Computed values

Compound & Symmetry & Theory & Result \\
\hline
SrYPuO6 & P-31c & r2SCAN+U & average Bader volume of Sr 18.1 Å³; average Bader volume of Y 13.1 Å³; average Bader volume of Pu 13.1 Å³; average Bader volume of O 16.7 Å³ \\
Mg2PtZn6 & C2/m & r2SCAN & reflectivity (450 nm) 67 %; reflectivity (550 nm) 67 %; reflectivity (633 nm) 69 %; reflectivity (650 nm) 69 % \\